## EuAl3(BO3)4 (C2), (110) surface, ending in O over O, B and O, from the bulk band edges
HSE06 results
E_vac − E_CBM: 5.99 eV

## Zn₃MgTe₄ (I4̄2m, #121), (001) slab, terminated by half a plane of Zn, with 2 Te beneath, from the bulk band edges
HSE06 results
E_vac − E_CBM: 3.21 eV

## ZnCdO₂ (Cmc2₁, #36), (010) slab, 12.6 Å slab
r2SCAN results
E_vac − E_CBM: 5.19 eV

## vacancy-ordered double perovskite Rb2PdCl6 (Fm-3m), (111) surface, ending in RbCl3 over Pd, from the bulk band edges
r2SCAN+rVV10 results
E_vac − E_CBM: 5.65 eV

## 4H-plumbous iodide, ultrathin sheet, N = 2 layers
rev-vdW-DF2 results
E_vac − E_CBM: 4.05 eV

## GaIn₇P₈ (F4̄3m, #216), (100) slab, terminated by half a plane of In, with 4 P beneath, from the bulk band edges
HSE06 results
E_vac − E_CBM: 3.63 eV

## zinc monosulfide (P3m1, #156), (101̄0) slab, Zn₂S₂-terminated, with Zn₃S₃ beneath, from the bulk band edges
HSE06 results
E_vac − E_CBM: 3.57 eV
experiment: ZnS (zincblende, F-43m): surface electron affinity 3.9 eV

## CsSbClF₃ (I4̄2m, #121), (100) slab, terminated by 2 F, with Sb₂Cl, half a plane of F, half a plane of F and Cs₄Cl₂ beneath, from the bulk band edges
r2SCAN results
E_vac − E_CBM: 3.48 eV

## half-Heusler SnCoTa (F4̄3m, #216), (311) slab, Co-terminated, with Ta beneath, from the bulk band edges
r2SCAN results
E_vac − E_CBM: 3.22 eV

## Cd₃SeS₂ (Fdd2, #43), (100) slab, Cd₃SeS₂-terminated, with Cd₃SeS₂ beneath, from the bulk band edges
r2SCAN+rVV10 results
E_vac − E_CBM: 4.87 eV

## delafossite RhAgO₂, (0001) slab, O-terminated, with Rh beneath, from the bulk band edges
r2SCAN results
E_vac − E_CBM: 6.49 eV

## V₂TbK₂RbO₈ (P3̄m1, #164), (011̄1) slab, terminated by half a plane of Rb, with KO beneath, from the bulk band edges
HSE06 results
remark: 4f levels left out
E_vac − E_CBM: 0.98 eV

## ZnSnSSe (P3m1, #156), ultrathin sheet, N = 3 layers
HISS results
remark: doubtful
E_vac − E_CBM: 3.82 eV

## thallous thiocarbonate (C2/c, #15), (110) slab, Tl-terminated, with S beneath, from the bulk band edges
HSE06 results
E_vac − E_CBM: 2.95 eV

## VOF (P41212), (100) surface, 9.2 Å film
HISS results
E_vac − E_CBM: 4.07 eV

## TiSc₂O₅ (Cmc2₁, #36), (110) slab, terminated by 2 O, with O beneath, from the bulk band edges
HSE06 results
E_vac − E_CBM: 2.41 eV

## GdO₂ (C2/m, #12), (111̄) slab, O-terminated, with O and Gd beneath, from the bulk band edges
HSE06 results
E_vac − E_CBM: 1.06 eV

## SnZrS₂Se₂ (C2/m, #12), ultrathin sheet, layer count 1
r2SCAN-L results
E_vac − E_CBM: 6.03 eV

## CrCsP₂O₇ (P2₁/c, #14), (110) slab, O-terminated, with CsO and Cs beneath, from the bulk band edges
HSE06 results
E_vac − E_CBM: 2.10 eV

## LiBa2AlS4 (P21/m), (001) surface, 15.6 Å film
r2SCAN results
E_vac − E_CBM: 1.44 eV

## calcium orthosilicate (P2₁/c, #14), (001) slab, O-terminated, with 2 Ca beneath, from the bulk band edges
r2SCAN results
E_vac − E_CBM: 0.70 eV

## Ag3VO4 (C2/c), (11-1) surface, ending in half a plane of Ag over O, from the bulk band edges
HSE06 results
E_vac − E_CBM: 4.19 eV

## GaSrH₅ (Pnma, #62), (100) slab, terminated by 3 H, with Ga, 2 H, Sr, Sr, 2 H, Ga, H, 2 H and 3 H beneath, from the bulk band edges
HSE06 results
E_vac − E_CBM: 1.94 eV

## SrTiP₂O₈ (C2/m, #12), (001) slab, terminated by half a plane of Sr, with O beneath, from the bulk band edges
HSE06 results
E_vac − E_CBM: 1.20 eV

## InPbClI2, sheet
TASK results
E_vac − E_CBM: 2.31 eV

## KPtO6I (P312), (11-20) surface, 10.4 Å film
PBEsol results
E_vac − E_CBM: 5.43 eV

## double perovskite strontium yttrium tantalate, (001) slab, terminated by 2 O, with YTa beneath, from the bulk band edges
r2SCAN results
E_vac − E_CBM: 1.49 eV

## Ce₃CI₅ (P1̄, #2), (011) slab, I-terminated, with I, I, Ce, Ce and CeI beneath, from the bulk band edges
r2SCAN results
E_vac − E_CBM: 3.85 eV

## Mg₂BaF₆ (P4/mmm, #123), (112) slab, Mg-terminated, with 2 F beneath, from the bulk band edges
HSE06 results
E_vac − E_CBM: 0.24 eV

## Al2Te3 (Cc), (010) surface, 6.3 Å film
HSE06 results
E_vac − E_CBM: 3.99 eV

## chalcopyrite CuBSe₂, (101) slab, Cu-terminated, with Se beneath, from the bulk band edges
HSE06 results
E_vac − E_CBM: 2.76 eV

## Rb3Er(PO4)2 (P-3m1), (0001) surface, ending in half a plane of Rb over O, from the bulk band edges
r2SCAN results
remark: 4f levels left out
E_vac − E_CBM: -0.44 eV